Cs4RhO4 (I4/m), (100) surface, 8.6 Å film; r²SCAN+D3(BJ) (remark: not the ground state); surface ionization energy: 2.02 eV